* Ba5P4 (space group Cmce), Ba migration by the vacancy mechanism, charge: 2, path: the easiest: r2SCAN+rVV10 on a learned potential's paths migration barrier 0.82 eV
* BaZrWO₆ (space group P3̄1c, #163), O diffusion via vacancies, ion charge: -2, path: the easiest: HSE06 on a learned potential's paths migration barrier 1.17 eV